Computed values

According to r2SCAN+rVV10, tetragonal ErAgTe<sub>2</sub> (space group P-42<sub>1</sub>m) (for T = 300 K) has a lattice thermal conductivity along the a axis of 1.3 W/m·K, a LTC along the b-axis of 1.3 W/m·K and a κ<sub>L</sub> along c of 1.2 W/m·K.
According to r2SCAN+U, orthorhombic FeBO<sub>3</sub> (space group Pnma) (for T = 300 K) has a lattice thermal conductivity along the a axis of 12 W/m·K, a LTC along the b-axis of 11 W/m·K and a κ<sub>L</sub> along c of 10 W/m·K.
At the DFT (r2SCAN) level, FeRuTe4 (space group P2/m) (temp. 300 K) shows a lattice thermal conductivity (k<sub>L</sub>) of 18 W/m·K, a k<sub>L</sub> (no isotope scattering) of 20 W/m·K, a lattice thermal conductivity κ<sub>L</sub> for 100 nm grains of 9.8 W/m·K, a lattice thermal diffusivity of 10 mm²/s, a volumetric specific heat at constant volume of 1.76 MJ/(m³ K) and a heat-capacity-weighted anharmonic phonon linewidth as a percentage of frequency of 0.34.
At the DFT (r2SCAN) level, SrRuO3 (space group C2/m) (at 600 K) shows a lattice thermal conductivity (k<sub>L</sub>) of 5.2 W/m·K, a k<sub>L</sub> (no isotope scattering) of 5.2 W/m·K, a lattice thermal conductivity κ<sub>L</sub> for 100 nm grains of 4.0 W/m·K, a lattice thermal diffusivity of 1.7 mm²/s, a volumetric specific heat at constant volume of 3.01 MJ/(m³ K) and a heat-capacity-weighted anharmonic phonon linewidth as a percentage of frequency of 2.7.
At the r2SCAN+U level, rhombohedral MgCrF<sub>6</sub> (space group R-3) (for T = 300 K) shows a lattice thermal conductivity along the a axis of 5.8 W/m·K, a LTC along the b-axis of 5.8 W/m·K and a κ<sub>L</sub> along c of 7.9 W/m·K.
At the DFT (r2SCAN) level, hexagonal LaSeF (space group P6<sub>3</sub>/mmc) (for T = 600 K) shows a lattice thermal conductivity (k<sub>L</sub>) of 2.4 W/m·K, a k<sub>L</sub> (no isotope scattering) of 2.4 W/m·K, a lattice thermal conductivity κ<sub>L</sub> for 100 nm grains of 2.1 W/m·K, a lattice thermal diffusivity of 1.2 mm²/s, a volumetric specific heat at constant volume of 1.92 MJ/(m³ K) and a heat-capacity-weighted anharmonic phonon linewidth as a percentage of frequency of 3.3.
At the r2SCAN+U level, triclinic ZnCrP<sub>2</sub>O<sub>7</sub> (space group P-1) (for T = 600 K) shows a lattice thermal conductivity along the a axis of 1.8 W/m·K, a LTC along the b-axis of 2.2 W/m·K and a κ<sub>L</sub> along c of 1.4 W/m·K.
At the DFT (r2SCAN) level, triclinic BaBi<sub>6</sub>O<sub>4</sub>(PO<sub>4</sub>)<sub>4</sub> (space group P-1) (for T = 300 K) shows a lattice thermal conductivity (k<sub>L</sub>) of 0.90 W/m·K, a k<sub>L</sub> (no isotope scattering) of 0.90 W/m·K, a lattice thermal conductivity κ<sub>L</sub> for 100 nm grains of 0.84 W/m·K, a lattice thermal diffusivity of 0.42 mm²/s, a volumetric specific heat at constant volume of 2.15 MJ/(m³ K) and a heat-capacity-weighted anharmonic phonon linewidth as a percentage of frequency of 5.2.